According to MACE-MPA-0 (machine-learned potential), GaAl6 (space group C2/m) has a unit cell volume (14 atoms) of 233.0 Å³ and a volume per atom of 16.64 Å³.
According to DFT-r2SCAN, HfP4O12 (space group Pbcn) has a unit cell volume of 967.6 Å³ and a number of formula units Z of 4.
At the DFT-PBEsol level, Rb2GeSe3 (space group C2/m) shows a unit cell volume (24 atoms) of 808.0 Å³ and a volume per atom of 33.67 Å³.
According to r²SCAN+rVV10, Mg3Tl2Cl8 (space group C2/m) has a unit cell volume (Z = 2) of 696.3 Å³.
At the DFT-PBE level, ZrMg (space group Pm-3m) shows a unit cell volume (Z = 1) of 43.50 Å³.
According to SevenNet-l3i5 (machine-learned potential), Cr3Mo (space group Cmmm) has a unit cell volume of 102.5 Å³ and a number of atoms in the cell of 8.
According to r²SCAN+rVV10, NaLuSe2 (space group R-3m) has a unit cell volume (hexagonal axes, 12 atoms) of 289.7 Å³.
According to DFT-r2SCAN, VGaO4 (space group I-4) has a unit cell volume (12 atoms) of 232.4 Å³.
At the r²SCAN+rVV10 level, BiSI (space group P21/m) shows a unit cell volume (Z = 2) of 208.5 Å³.
According to DFT-r2SCAN, MnV2Si6 (space group C222) has a unit cell volume (Z = 2) of 217.8 Å³.
At the DFT-PBEsol level, Sc5As4Se (space group I4/m) shows a unit cell volume (Z = 2) of 395.4 Å³.
At the DFT-r2SCAN level, CsZn4B3O9 (space group P2/c) shows a unit cell volume (Z = 2) of 445.1 Å³ and a volume per atom of 13.09 Å³.
At the r²SCAN+U level, V4O5F7 (space group P1) shows a unit cell volume of 197.4 Å³ and a number of atoms in the cell of 16.
According to DFT-PBEsol, LiO3Cl (space group Pnma) (remark: doubtful) has a unit cell volume of 238.4 Å³, a number of formula units Z of 4 and a volume per atom of 11.92 Å³.
At the r²SCAN+rVV10 level, RbHS (space group P4/nmm) shows a unit cell volume (Z = 2) of 136.2 Å³.
At the r²SCAN+U level, RbSrNpCl6 (space group P-31c) shows a unit cell volume (Z = 2) of 657.7 Å³.